Calculated properties

Crystal & Symmetry & Functional & Result \\
\hline
cubic LuNi2Bi & F-43m, No. 216 & r2SCAN & cell volume V (16 atoms) 284.2 Å³ \\
orthorhombic ScInGa2N4 & Imma, No. 74 & PET-MAD-S 1.6 (machine-learned potential) & cell volume V (32 atoms) 339.8 Å³ \\
tetragonal Cs2PbHf2O6 & I4/mmm, No. 139 & r2SCAN & cell volume V 406.8 Å³; number of formula units Z 2 \\
monoclinic KScV3O5 & Pm, No. 6 & r2SCAN+U & cell volume V (20 atoms) 229.4 Å³; volume per atom 11.47 Å³ \\
rhombohedral Mg2InN & R-3m, No. 166 & r2SCAN & cell volume V (hexagonal axes, Z = 3) 203.4 Å³; volume per atom 16.95 Å³ \\
orthorhombic Nb2VSi6 & C222, No. 21 & r2SCAN & cell volume V 250.7 Å³; number of formula units Z 2 \\
tetragonal Ba3ZrNb2O9 & P4/mmm, No. 123 & SevenNet-l3i5 (machine-learned potential) & cell volume V 220.6 Å³; number of atoms in the cell 15 \\
orthorhombic TaMo & Cmmm, No. 65 & r2SCAN & cell volume V (4 atoms) 66.75 Å³; volume per atom 16.69 Å³ \\
rhombohedral Sc8Ge3PTe4 & R-3m, No. 166 & r2SCAN & cell volume V (hexagonal axes, Z = 3) 1104 Å³ \\
tetragonal Sc2FePd & P4/mmm, No. 123 & MACE-MPA-0 (machine-learned potential) & cell volume V 66.06 Å³; number of atoms in the cell 4; volume per atom 16.52 Å³ \\
WAl4 & Cm & HSEsol & cell volume V 471.0 Å³; number of formula units Z 6 \\
rhombohedral hafnium(IV) selenide & R-3m, No. 166 & HSE06+D3 & cell volume V (hexagonal axes, 9 atoms) 235.5 Å³; volume per atom 26.16 Å³ \\
tetragonal ZrPt6Sn & P4/mmm, No. 123 & r2SCAN & cell volume V 130.5 Å³; number of atoms in the cell 8 \\
Rb4ZnPAs & R3m & r2SCAN & cell volume V (hexagonal axes) 833.1 Å³; number of formula units Z 3 \\
monoclinic Mo2S3Se & Cm, No. 8 & PET-OMat-S+D3(BJ) (machine-learned potential) & cell volume V 432.8 Å³; number of formula units Z 4; volume per atom 18.03 Å³ \\
tetragonal ZrHfN2 & P4/mmm, No. 123 & revTPSS & cell volume V (4 atoms) 47.01 Å³ \\
chalcopyrite-type CuPN2 & - & PBEsol & cell volume V (16 atoms) 151.4 Å³ \\
hexagonal CaGaSn & P6_3/mmc, No. 194 & r2SCAN & cell volume V 306.8 Å³; number of formula units Z 4 \\
orthorhombic CaV4O6 & Cmcm, No. 63 & HSE06 & cell volume V (Z = 4) 455.8 Å³ \\
orthorhombic NaLaZr2O6 & Amm2, No. 38 & PBE & cell volume V (20 atoms) 287.0 Å³; volume per atom 14.35 Å³ \\
trigonal Ba3OS2 & P-3m1, No. 164 & r2SCAN+D3(BJ) & cell volume V (Z = 1) 169.6 Å³; volume per atom 28.26 Å³ \\
HfTaC2 & R-3m & PBE & cell volume V (hexagonal axes, 12 atoms) 141.7 Å³ \\
orthorhombic MoNbRu4Co2 & Pmm2, No. 25 & r2SCAN & cell volume V 107.4 Å³; number of atoms in the cell 8 \\
hexagonal Y2Ni2C & P6_3/mmc, No. 194 & r2SCAN & cell volume V 169.6 Å³; number of atoms in the cell 10; volume per atom 16.96 Å³ \\